First-principles data

We ran r2SCAN with HSE06's shift on amorphous B64Si36 oxynitride with 47% N (remark: a learned potential made the glass) and found that its calculated E_Tauc is 4.73 eV and its n at 633 nm is 1.653. When hafnium zirconium titanium oxide glass (Zr/(Hf+Zr+Ti) = 0.39, Ti/(Hf+Zr+Ti) = 0.1) is calculated with r2SCAN with HSE06's shift (remark: a learned potential made the glass), the calculated E_Tauc is 4.627 eV and the n at 633 nm is 2.153. When Ge–Sb–Se glass (29 at.% Ge, 14 at.% Sb and 57 at.% Se) is calculated with r2SCAN with HSE06's shift (remark: a learned potential made the glass; this method failed a lab check: Tauc gap, between like materials), the calculated E_Tauc is 1.188 eV. We ran r2SCAN with HSE06's shift on TiTaOx glass (Ti:Ta = 75:25) (remark: a learned potential made the glass) and found that its calculated E_Tauc is 4.151 eV and its n at 633 nm is 2.330. We ran r2SCAN with HSE06's shift on Ge–Te–Se glass (13 at.% Ge, 36 at.% Te and 51 at.% Se) (remark: a learned potential made the glass; this method failed a lab check: Tauc gap, between like materials) and found that its calculated E_Tauc is 1.044 eV. When HfSrMgOx glass (Hf:Sr:Mg = 72:18:10) is calculated with r2SCAN with HSE06's shift (remark: a learned potential made the glass), the calculated E_Tauc is 5.468 eV and the n at 633 nm is 2.000. We ran r2SCAN with HSE06's shift on Si-B-O-N glass (cation ratio Si:B = 68:32, N/(N+O) = 0.5) (remark: a learned potential made the glass) and found that its calculated E_Tauc is 4.841 eV and its n at 633 nm is 1.717.